L10 AuCu [P4/mmm] | r²SCAN+rVV10 | volume of the unit cell: 28.80 Å³ | number of atoms in the cell: 2
SnNb6Se8 [P-3] | r²SCAN | unit cell volume (15 atoms): 307.2 Å³ | volume per atom: 20.48 Å³